Computed values

Formula & Space group & Method & Calculated minimum vertical gap between the valence and conduction bands [eV] \\
\hline
marcasite-type FeSe2 & Pnnm & PBE0 & 3.21 \\